Task: estimate the r2SCAN+SOC result for PdAu2F6 (space group P-1) (remark: The undoped crystal's own electrons and holes change the coefficient by 10 μV/K or more up to 10²⁰ per cm³ at 600 K and up to 10²¹ at 900 K, and the second set's often at heavier doping and lower temperature too. Those values, of which some even have their sign reversed, hang on the gap, and on giving electrons and holes the same relaxation time. r2SCAN usually makes a gap too narrow. HSE06 gives these bands a gap of 1.90 eV; The holes are so heavy that they may hop rather than move in bands, which the calculation assumes).
Answer: conductivity-to-relaxation-time ratio (undoped, most conductive direction, 300 K) 0.00069 ×10¹⁸ per Ω m s, conductivity-to-relaxation-time ratio (undoped, most conductive direction, 600 K) 0.27 ×10¹⁸ per Ω m s, conductivity-to-relaxation-time ratio (undoped, most conductive direction, 900 K) 2.2 ×10¹⁸ per Ω m s, intrinsic conductivity per relaxation time σ/τ at 300 K along the second most conductive axis 0.00023 ×10¹⁸ per Ω m s, intrinsic conductivity per relaxation time σ/τ at 600 K along the second most conductive axis 0.088 ×10¹⁸ per Ω m s and intrinsic conductivity per relaxation time σ/τ at 900 K along the second most conductive axis 0.73 ×10¹⁸ per Ω m s

Q: What does DFT (r2SCAN) give for Y3ScRu4 (space group P4/mmm)?
A: The ρλ figure of merit along the worst transport axis is 11.2 ×10⁻¹⁶ Ω m².

Task: estimate the DFT (r2SCAN) result for Rb2HfF6 (space group P-3m1).
Answer: minimum hafnium–fluorine bond distance d_min 2.00 angstrom and minimum rubidium–fluorine bond distance d_min 2.89 angstrom

Q: What does r2SCAN+rVV10 give for NaAg2SbBr8 (space group P2/m)?
A: The DOS at the Fermi level (SOC included) is 0.51 per eV per atom.

Q: What does DFT (r2SCAN) give for SmIr2B2 (space group Fddd)?
A: The unscreened plasma frequency is 4.03 eV, the RMS Fermi velocity is 4.73 ×10⁵ m/s, the figure of merit ρ0λ is 15.7 ×10⁻¹⁶ Ω m², the ωp,min is 3.42 eV, the maximum Drude plasma frequency is 4.97 eV and the resistivity × MFP along the best axis is 10.8 ×10⁻¹⁶ Ω m².

Q: What does r2SCAN+rVV10 give for LiTl3Ce2S6 (space group C2/m)?
A: The heat of formation is -1.4 eV per atom.

Task: estimate the hybrid DFT (HSE06) result for C26H22Br2N2O2 (space group P-1).
Answer: calculated direct band gap 2.84 eV and calculated E_gap with SO coupling 2.75 eV

Task: estimate the DFT (r2SCAN) result for MgV4AlC2 (space group P-6m2).
Answer: DOS at EF 0.60 per eV per atom

Task: estimate the HSE06+SOC result for hole-type charge carriers in Ba4PtO6 (space group R-3c).
Answer: absolute Seebeck coefficient S(T = 900 K) at doping level N = 1e+18 cm⁻³ 750 μV K⁻¹, absolute Seebeck coefficient S(T = 900 K) at doping level N = 1e+19 cm⁻³ 552 μV K⁻¹, absolute Seebeck coefficient S(T = 900 K) at doping level N = 1e+20 cm⁻³ 355 μV K⁻¹ and absolute Seebeck coefficient S(T = 900 K) at doping level N = 1e+21 cm⁻³ 168 μV K⁻¹

Q: What does OFR2 give for Sc2Sb2Se3Te3 (space group Imm2) (remark: doubtful: it includes the strain energy of another functional's geometry)?
A: The heat of formation is -0.6 eV per atom.

Task: estimate the r2SCAN+U result for LiAcNpO5 (space group C2/c).
Answer: magnitude of the Np spin magnetic moment with spin-orbit coupling 0.93 Bohr magnetons

Task: estimate the DFT (r2SCAN) result for AgCu2TaS4 (space group P-42m).
Answer: heat of formation -0.7 eV per atom

Q: What does r2SCAN+U give for K3FeO4 (space group Pnma)?
A: The depth of the other spin channel's band edge below the valence band maximum is 1.19 eV and the energy of the other spin channel's band edge above the conduction band minimum is 1.22 eV.

Q: What does r2SCAN+rVV10 give for hexagonal CdS (0001)A covered by rhombohedral Bi2Te2S (0001)?
A: The work of separation (WoS) is 0.253 J/m^2, the shortest nearest-neighbour distance across the interface is 3.23 angstrom and the interface dipole (ID) is -0.354 eV.

Q: What does DFT (r2SCAN) give for ZnTeO4 (space group C2/c)?
A: The minimum tellurium–oxygen bond distance d_min is 1.88 angstrom and the minimum zinc–oxygen bond distance d_min is 1.94 angstrom.

Q: What does DFT (r2SCAN) give for Na2NbF6 (space group P42/mnm)?
A: The ΘCW is -0.33 K.